DFT results

Formula & Space group & Case & Functional & Remark & Result \\
\hline
stannite-type Cu2HgSiTe4 & - & point defect La_{Hg} & HSE & - & (0/+) thermodynamic transition level above the valence band edge 0.84 eV; (0/+) thermodynamic transition level below the conduction band edge 0.00 eV \\
Si2ON2 & Cmc21 & point defect B_{N} & HSE & further charges may be stable & (2-/-) thermodynamic transition level above the valence band edge 5.11 eV; (2-/-) thermodynamic transition level below the conduction band edge 1.47 eV \\
a-O66.67Sn33.33 & - & point defect Si_{Sn}, average over sites & r²SCAN & the same calculation in HSE06 failed its lab check; a learned potential made the glass; only 1 of 6 sites gave a value & (-/0) thermodynamic transition level above the valence band edge 2.33 eV; (2-/-) thermodynamic transition level above the valence band edge 1.59 eV \\
CuAu-type InGaAs2 & - & (Be_{Ga} + V_{Ga}) complex, chemically ordered alloy & HSE & Be_Ga–v_Ga(0) can rearrange into a lower defect; the host may rearrange around Be_Ga–v_Ga(0); Be_Ga–v_Ga(-1) can rearrange into a lower defect; Be_Ga–v_Ga can rearrange into a lower defect & (-/0) thermodynamic transition level above the valence band edge 0.19 eV; (-/0) thermodynamic transition level below the conduction band edge 0.43 eV \\
Bi2Se2S & R3m & point defect F_{Se}, 3a (0, 0, 0.39) & r2SCAN+rVV10 with HSE06 band edges & - & (0/+) thermodynamic transition level above the valence band edge 1.11 eV; (0/+) thermodynamic transition level below the conduction band edge 0.00 eV \\
AlTaO4 & C2/m & point defect Al_{Ta} & HSE & - & (-/+) thermodynamic transition level above the valence band edge 1.69 eV; (-/+) thermodynamic transition level below the conduction band edge 4.05 eV; (2-/-) thermodynamic transition level above the valence band edge 2.68 eV; (2-/-) thermodynamic transition level below the conduction band edge 3.06 eV \\
MgCdSe2 & P-4m2 & point defect Cd_{Se} & HSE & further charges may be stable & (+/2+) thermodynamic transition level above the valence band edge 1.76 eV; (+/2+) thermodynamic transition level below the conduction band edge 0.73 eV; (0/+) thermodynamic transition level above the valence band edge 2.04 eV; (0/+) thermodynamic transition level below the conduction band edge 0.46 eV \\
SrWO4 & P4/nbm & point defect C_{O} & HSE & - & (0/+) thermodynamic transition level above the valence band edge 2.60 eV; (0/+) thermodynamic transition level below the conduction band edge 2.74 eV; (2-/0) thermodynamic transition level above the valence band edge 4.31 eV; (2-/0) thermodynamic transition level below the conduction band edge 1.03 eV \\
alpha-quartz GeO2 & P3121 & vacancy of Ge next to a vacancy of O & PBE0 & the host may rearrange around v_Ge–v_O(0); v_Ge–v_O(0) may not be converged; v_Ge–v_O can rearrange into a lower defect & (0/+) thermodynamic transition level above the valence band edge 2.47 eV; (2-/0) thermodynamic transition level above the valence band edge 4.26 eV \\
CaAl2O4 & P21/m & point defect Al_{Ca} & r2SCAN with HSE06 band edges & - & (0/+) thermodynamic transition level above the valence band edge 4.89 eV; (0/+) thermodynamic transition level below the conduction band edge 2.00 eV; (-/0) thermodynamic transition level above the valence band edge 5.35 eV; (-/0) thermodynamic transition level below the conduction band edge 1.53 eV; (2-/-) thermodynamic transition level above the valence band edge 6.56 eV; (2-/-) thermodynamic transition level below the conduction band edge 0.33 eV \\
fluorite-type BaF2 & - & point defect K_{Ba} & r2SCAN with HSE06 band edges & further charges may be stable & (-/0) thermodynamic transition level above the valence band edge 2.45 eV; (-/0) thermodynamic transition level below the conduction band edge 6.31 eV \\
pseudocubic Si3P4 & P-43m & Si on P's site & HSE & - & (0/+) thermodynamic transition level above the valence band edge 0.50 eV; (0/+) thermodynamic transition level below the conduction band edge 0.52 eV \\
stibnite Sb2S3 & - & point defect Mg_{Sb}, Wyckoff site 4c, atomic coordinates 0.03, 0.25, 0.17 & HSE & - & (-/+) thermodynamic transition level above the valence band edge 0.63 eV; (-/+) thermodynamic transition level below the conduction band edge 1.21 eV \\
ScWN3 & R3c & point defect W_{i} & HSE & further charges may be stable & (+/2+) thermodynamic transition level above the valence band edge 2.43 eV; (+/2+) thermodynamic transition level below the conduction band edge 0.01 eV; (0/+) thermodynamic transition level above the valence band edge 2.44 eV; (0/+) thermodynamic transition level below the conduction band edge 0.00 eV \\
w-AlN & - & (Li_{Al} + V_{N}) complex & HSE & - & (2-/-) thermodynamic transition level above the valence band edge 5.46 eV; (2-/-) thermodynamic transition level below the conduction band edge 0.14 eV \\
Sr4Se3S & P4/mmm & point defect N_{S} & HSE & - & (-/0) thermodynamic transition level above the valence band edge 1.60 eV; (-/0) thermodynamic transition level below the conduction band edge 1.50 eV \\
WSb2O6 & P-1 & point defect V_{O}, crystallographic site 2i, (x, y, z) = (0.31, 0.12, 0.44) & HSE & further charges may be stable & (0/2+) thermodynamic transition level above the valence band edge 2.09 eV; (0/2+) thermodynamic transition level below the conduction band edge 0.35 eV \\
YOF & Pnma & O vacancy & r2SCAN with HSE06 band edges & - & (+/2+) thermodynamic transition level above the valence band edge 3.61 eV; (+/2+) thermodynamic transition level below the conduction band edge 3.04 eV; (0/+) thermodynamic transition level above the valence band edge 4.40 eV; (0/+) thermodynamic transition level below the conduction band edge 2.25 eV; (-/0) thermodynamic transition level above the valence band edge 5.98 eV; (-/0) thermodynamic transition level below the conduction band edge 0.67 eV \\
Zn2WO4 & C2/c & point defect V_{O}, on the 8f position with (x, y, z) = (0.15, 0.29, 0.68) & r2SCAN with HSE06 band edges & - & (+/2+) thermodynamic transition level above the valence band edge 0.44 eV; (+/2+) thermodynamic transition level below the conduction band edge 1.43 eV; (0/+) thermodynamic transition level above the valence band edge 0.74 eV; (0/+) thermodynamic transition level below the conduction band edge 1.13 eV; (-/0) thermodynamic transition level above the valence band edge 1.07 eV; (-/0) thermodynamic transition level below the conduction band edge 0.80 eV \\
AgSnO(PO4) & C2/c & point defect Cr_{Sn} & r2SCAN with HSE06 band edges & further charges may be stable & (-/0) thermodynamic transition level above the valence band edge 1.53 eV; (-/0) thermodynamic transition level below the conduction band edge 1.66 eV \\
Ca2Hf7O16 & R-3 & interstitial Hf & r2SCAN with HSE06 band edges & - & (3+/4+) thermodynamic transition level above the valence band edge 3.44 eV; (3+/4+) thermodynamic transition level below the conduction band edge 2.54 eV; (2+/3+) thermodynamic transition level above the valence band edge 3.92 eV; (2+/3+) thermodynamic transition level below the conduction band edge 2.05 eV; (+/2+) thermodynamic transition level above the valence band edge 4.31 eV; (+/2+) thermodynamic transition level below the conduction band edge 1.67 eV \\
m-HfO2 & - & point defect Y_{Hf} & HSE & the host may rearrange around Y_Hf(+1) & (0/+) thermodynamic transition level above the valence band edge 0.25 eV; (0/+) thermodynamic transition level below the conduction band edge 5.44 eV \\
BaSi6ON8 & Imm2 & N vacancy, site 4c at 0.23 0 0.44 & r2SCAN with HSE06 band edges & further charges may be stable & (0/+) thermodynamic transition level above the valence band edge 3.71 eV; (0/+) thermodynamic transition level below the conduction band edge 1.92 eV; (-/0) thermodynamic transition level above the valence band edge 3.90 eV; (-/0) thermodynamic transition level below the conduction band edge 1.73 eV; (2-/-) thermodynamic transition level above the valence band edge 4.92 eV; (2-/-) thermodynamic transition level below the conduction band edge 0.70 eV \\
Li6Ho(BO3)3 & P21/c & Si on B's site, site 4e at 0.06 0.62 0.69 & r2SCAN with HSE06 band edges & 4f levels left out & (-/+) thermodynamic transition level above the valence band edge 4.52 eV; (-/+) thermodynamic transition level below the conduction band edge 2.07 eV \\
BaAsSe3 & P21/c & I on Se's site, site 4e at 0.36 0.5 0.27 & HSE & - & (0/+) thermodynamic transition level above the valence band edge 1.37 eV; (0/+) thermodynamic transition level below the conduction band edge 1.05 eV; (-/0) thermodynamic transition level above the valence band edge 1.41 eV; (-/0) thermodynamic transition level below the conduction band edge 1.01 eV \\
SrGeTeO6 & P312 & point defect Ge_{Te} & r2SCAN with HSE06 band edges & further charges may be stable & (2-/-) thermodynamic transition level above the valence band edge 2.94 eV; (2-/-) thermodynamic transition level below the conduction band edge 2.19 eV \\
hexagonal La2O3 & P-3m1 & interstitial H next to interstitial O & r²SCAN & - & (-/+) thermodynamic transition level above the valence band edge 0.98 eV \\
LiTlS & P4/nmm & Li vacancy & r2SCAN+rVV10 with HSE06 band edges & - & (-/0) thermodynamic transition level above the valence band edge 0.01 eV; (-/0) thermodynamic transition level below the conduction band edge 1.50 eV \\
Mg5SeS4 & I4/mmm & point defect Se_{S}, Wyckoff 4e, x = 0, y = 0, z = 0.1 & r2SCAN with HSE06 band edges & - & (0/+) thermodynamic transition level above the valence band edge 0.18 eV; (0/+) thermodynamic transition level below the conduction band edge 3.33 eV \\
Al2Se3 & Cc & point defect Se_{Al}, 4a (0, 0.07, 0) & DD-RSH-CAM & further charges may be stable & (-/0) thermodynamic transition level above the valence band edge 0.89 eV; (-/0) thermodynamic transition level below the conduction band edge 2.60 eV; (3-/-) thermodynamic transition level above the valence band edge 2.18 eV; (3-/-) thermodynamic transition level below the conduction band edge 1.31 eV \\
SrZr4(AsO4)6 & R-3 & Sr vacancy & HSE & - & (+/2+) thermodynamic transition level above the valence band edge 0.27 eV; (+/2+) thermodynamic transition level below the conduction band edge 6.13 eV \\
KGeH3 & P21/m & point defect Li_{Ge} & HSE & - & (-/+) thermodynamic transition level above the valence band edge 2.07 eV; (-/+) thermodynamic transition level below the conduction band edge 1.04 eV \\